DFT (r2SCAN) gives Nb2Pd3 intermetallic (I4/mmm) (remark: metallic, and in good metals electrons carry most of the heat) a ratio of bulk modulus to shear modulus of 2.76, a speed of sound (longitudinal) of 5.23 km/s, a transverse wave speed cT of 2.58 km/s, a vm of 2.90 km/s, a Debye temperature θD of 344 K and a minimum phonon thermal conductivity of 0.92 W/mK.
HSEsol gives LiF2H (R-3m) a calculated Eg^dir of 10.46 eV.
DFT-PBEsol predicts that SrYAgSeTe2 (Cmcm) has a bulk modulus of 47 GPa.
DFT (r2SCAN) predicts that MgTi2Pd3 intermetallic (P4/mmm) has an average titanium spin moment with its induced spin polarisation included of 0.80 Bohr magnetons.
DFT (r2SCAN) gives the yttrium scandium arsenide YSc3As4 (Cmmm) a R at λ = 450 nm of 40 %, a R at λ = 550 nm of 40 %, a R at λ = 633 nm of 42 % and a R at λ = 650 nm of 42 %.
r²SCAN+rVV10 gives the indium titanium hydride In2TiH6 (C2/m) a first-shell ⟨d⟩ at the H site of 1.865 Å.
DFT (r2SCAN) predicts that Pd3Pt4Cu2 intermetallic (C2/m) has a Js of 0.049 T and a P(EF) of -8 %.
r²SCAN+rVV10 predicts that BaAg2GeSe3S (P1) has a ratio of bulk modulus to shear modulus of 2.49, a speed of sound (longitudinal) of 3.37 km/s, a transverse wave speed cT of 1.73 km/s, a vm of 1.93 km/s, a Debye temperature θD of 195 K and a minimum phonon thermal conductivity of 0.44 W/mK.
DFT (r2SCAN) predicts that RhIn in contact with H-terminated diamond (100) has an areal energy density of the interface of 1.44 J/m².
HSE06 with spin–orbit coupling predicts that electrons in 1T-PtS2 (P-3m1) has a Seebeck coefficient at 900 K and a carrier concentration of 1e+18 cm⁻³ of -757 μV K⁻¹, a Seebeck coefficient at 900 K and a carrier concentration of 1e+19 cm⁻³ of -568 μV K⁻¹, a Seebeck coefficient at 900 K and a carrier concentration of 1e+20 cm⁻³ of -373 μV K⁻¹ and a Seebeck coefficient at 900 K and a carrier concentration of 1e+21 cm⁻³ of -194 μV K⁻¹.
r²SCAN+U predicts that CaCr2O4 (Fd-3m) has an O quadrupolar asymmetry parameter ηQ of 0.00, an O NQCC (absolute value) of 2.73 MHz and a highest NQR transition frequency for O of 0.820 MHz.
r²SCAN+rVV10 gives C7H12O4 (P-1) a calculated Eg of 4.23 eV.
r²SCAN+rVV10 gives the tantalum niobium sulfide TaNbS4 (P-6m2) a magnetic moment at the Ta site of 0.32 Bohr magnetons and a magnetic moment at the Nb site of 0.44 Bohr magnetons.
DFT (r2SCAN) gives ScZrAs (P4/nmm) a mean imaginary part of the interband dielectric function from 800 to 2500 nm of 25.
r²SCAN+rVV10 predicts that Mg2In4Bi3 (P-1) has a DOS at EF with SOC of 0.41 per eV per atom.
DFT (r2SCAN) gives the (310) surface of V3Sn (Pm-3n) a work function of 3.99 eV.